[r2SCAN+rVV10] LuScW2N6 (R3): magnetic moment = 0.00 μB/formula unit